Calculated properties

* indium monoselenide (I4/mcm, #140): HSE06 unit-cell volume (Z = 8) 455.3 Å³
* In$_{3}$PSb$_{2}$ (P3m1, #156): HSE06 unit-cell volume (6 atoms) 190.9 Å³
* B2 PdAl (Pm-3m): EAM (force field) unit-cell volume 32.17 Å³, number of formula units Z 1, volume per atom 16.09 Å³
* stannite Cu2HgGeS4 (I-42m): r2SCAN unit-cell volume 318.2 Å³, number of formula units Z 2
* In$_{2}$Ga$_{2}$SSe$_{3}$ (P3m1, #156): PBE+D3(BJ) unit-cell volume 208.3 Å³, number of formula units Z 1
* WC-type ZrSe (P-6m2, #187): rev-vdW-DF2 unit-cell volume 39.87 Å³, number of atoms in the cell 2
* NbVW$_{2}$ (Cm, #8): PBEsol unit-cell volume (Z = 8) 496.9 Å³
* hcp hafnium (P6$_{3}$/mmc, #194): LDA unit-cell volume 41.83 Å³, number of atoms in the cell 2
* Li$_{3}$W$_{4}$O$_{12}$ (Im-3m, #229): PET-OMAD-S (machine-learned potential) unit-cell volume (38 atoms) 456.0 Å³
* Nb2Ni3Co (R-3m): MACE-MPA-0 (machine-learned potential) unit-cell volume (hexagonal axes) 233.5 Å³, number of formula units Z 3
* Mg$_{2}$FeF$_{6}$ (P4$_{2}$/mnm, #136): r2SCAN+U unit-cell volume 203.6 Å³, number of atoms in the cell 18
* Be$_{4}$Te$_{3}$Se (P-43m, #215): PET-MAD-S 1.6+D3(BJ) (machine-learned potential) unit-cell volume 166.4 Å³, number of atoms in the cell 8
* Ni$_{2}$FeMo (P4/mmm, #123): PET-OMat-S (machine-learned potential) unit-cell volume (4 atoms) 48.95 Å³
* ScSi2 (Cmcm): r2SCAN unit-cell volume (12 atoms) 202.7 Å³, volume per atom 16.89 Å³
* Lu (P63/mmc): PET-OMAD-S (machine-learned potential) unit-cell volume 54.09 Å³, number of atoms in the cell 2
* AgAuZnAl (F-43m, #216): r2SCAN unit-cell volume (Z = 4) 251.2 Å³, volume per atom 15.70 Å³
* ZrNb (P4/nmm, #129): PET-OMAD-S (machine-learned potential) unit-cell volume 79.08 Å³, number of atoms in the cell 4, volume per atom 19.77 Å³
* SbPS (P1, #1): MACE-MPA-0+D3(BJ) (machine-learned potential) (remark: doubtful: it relaxed to a cell whose proportions differ from the given one's by over 8%) unit-cell volume (Z = 2) 144.3 Å³
* Co2PtO4 (Imma): PBE (remark: not the ground state) unit-cell volume 314.1 Å³, number of atoms in the cell 28
* Br2 Cs4 F1 H1 (Cmmm, No. 65): PBE unit-cell volume (16 atoms) 610.8 Å³
* HgCd(CO$_{3}$)$_{2}$ (C2/c, #15): r2SCAN unit-cell volume 484.8 Å³, number of formula units Z 4, volume per atom 12.12 Å³
* SnHgAg2Te2S2 (C2): r2SCAN+rVV10 unit-cell volume (16 atoms) 451.0 Å³
* zirconium germanate (I4$_{1}$/a, #88): r2SCAN unit-cell volume 251.5 Å³, number of atoms in the cell 24
* molybdic oxide (P6/mmm, #191): PBEsol+SOC unit-cell volume (Z = 1) 42.00 Å³, volume per atom 10.50 Å³
* KCd$_{4}$SbP$_{2}$ (R-3m, #166): r2SCAN+rVV10 unit-cell volume (hexagonal axes, 24 atoms) 625.9 Å³, volume per atom 26.08 Å³
* FeCuSbAs (P3m1, #156): PBE unit-cell volume (Z = 1) 68.91 Å³, volume per atom 17.23 Å³
* Ba$_{4}$Au$_{3}$ (R-3m, #166): PBEsol unit-cell volume (hexagonal axes) 720.8 Å³, number of atoms in the cell 21, volume per atom 34.32 Å³
* hafnium germanate (P-4m2, #115): SCAN unit-cell volume 62.42 Å³, number of atoms in the cell 6
* B2 LiMg (Pm-3m, #221): r2SCAN+rVV10 unit-cell volume 40.22 Å³, number of atoms in the cell 2
* ScAlSi (I4$_{1}$md, #109): vdW-DF-cx unit-cell volume 218.5 Å³, number of formula units Z 4
* ZnNi2Ga (P4/mmm): PET-OMat-S (machine-learned potential) unit-cell volume (Z = 1) 48.69 Å³
* Ti$_{2}$N$_{2}$IBr (Pmm2, #25): r2SCAN+D4 unit-cell volume 118.4 Å³, number of formula units Z 1